crystal  space group  theory  remark  result
Ba₂LaRuO₆  P1̄  TASK  not the ground state  total spin moment 3.00 μB per formula unit
Rb₂Ge₄O₉  C2/m  r²SCAN  -  total magnetic moment 0.00 μB/formula unit
La₆Zn₅Sb  Cmmm  r²SCAN  -  net magnetic moment 0.00 μB/formula unit
La₂Fe₂O₃S₂  I4/mmm  GGA-PBEsol  doubtful: two programs disagree under PBEsol; other calculations of this phase find no net moment  magnetic moment per formula unit 7.54 μB
LiBa₂CaBiI₄  Cmc2₁  r²SCAN  -  total magnetic moment per formula unit 0.00 μB
HgReCl₆  P312  r²SCAN+rVV10  -  magnetic moment 0.00 μB/formula unit
RbNpF₅  C2/c  r²SCAN+U  -  total spin moment 0.00 μB/formula unit
MnB₄  P2₁/c  GGA-PBE  -  magnetic moment 0.00 μB/formula unit
Zr₃InC  Pm3̄m  r²SCAN  -  magnetic moment 0.00 μB per formula unit
FeBi2SnO6  Cm  r²SCAN+rVV10  not the ground state  total spin moment per formula unit 4.02 μB
NbS₂Cl₂  Cm  r²SCAN+rVV10  -  total spin moment 0.00 μB per formula unit
Mg₂CoPN₄  I4̄2m  HSE  -  magnetic moment 0.00 μB per formula unit